First-principles data

| crystal | symmetry | method | average Bader volume of Na [Å^3] | average Bader volume of Be [Å^3] | average Bader volume of H [Å^3] |
|---|---|---|---|---|---|
| sodium beryllium hydride Na$_2$BeH$_4$ | Pnma | DFT-r2SCAN | 9.3 | 2.1 | 13.0 |